indium gallium antimonide InGaSb2 [P3m1]
functional: MACE-MPA-0 (machine-learned potential)
cell volume (4 atoms): 131.6 Å³

calcium iodide [P-3m1]
functional: AM05
remark: it relaxed far from the starting structure
cell volume (3 atoms): 191.5 Å³

L12 InLa3
functional: r2SCAN meta-GGA
cell volume: 130.9 Å³
number of formula units Z: 1

BGe2Nb [R3m]
functional: GGA-PBEsol
cell volume (hexagonal axes): 180.5 Å³
number of atoms in the cell: 12

scandium sulfide ScS2 [C2/m]
functional: SevenNet-0 (machine-learned potential)
cell volume: 238.7 Å³
number of formula units Z: 4

Sr-Pt-Sn compound Sr2PtSn6 [P-3m1]
functional: PET-OMAD-S (machine-learned potential)
cell volume: 235.5 Å³
number of atoms in the cell: 9

manganese silicide Mn3Si4 [I4/mmm]
functional: r2SCAN meta-GGA
cell volume: 151.3 Å³
number of atoms in the cell: 14

Ti2MnPd2CoAl2 [P-4m2]
functional: GGA-PBEsol
cell volume: 107.0 Å³
number of formula units Z: 1